First-principles data

According to r2SCAN+U+rVV10, CuKSbI$_{6}$ [C2] has a cell volume V of 738.7 Å³ and a number of formula units Z of 2.
At the DFT (r2SCAN) level, Ni$_{5}$CoPtFe [P4/mmm] shows a cell volume V (Z = 1) of 91.31 Å³.